Calculated properties

Compound  Space group  Method  Result
Sr3Al3TaSi2O14  P321  r2SCAN  unit cell volume 293.9 Å³; number of formula units Z 1
HfMoGe4  C2/m  r2SCAN  unit cell volume 196.8 Å³; number of formula units Z 2
CsHfF5  Cm  r2SCAN  unit cell volume 233.9 Å³; number of formula units Z 2
BeO  Pnnm  r2SCAN  unit cell volume 166.1 Å³; number of atoms in the cell 24